r²SCAN+rVV10 gives K2Cd3Te4 (C2/c) a total magnetic moment of 0.00 μB per formula unit.
DFT (r2SCAN) predicts that WNi3P12 (No. 148) (remark: the magnetic order is undecided) has a total magnetic moment of 0.27 μB per formula unit.
rMS-RPBEl gives BaMnZnF6 (P312) a total magnetic moment of 5.00 μB per formula unit.
DFT (r2SCAN) predicts that MnPd5 (No. 191) has a total magnetic moment of 5.48 μB per formula unit.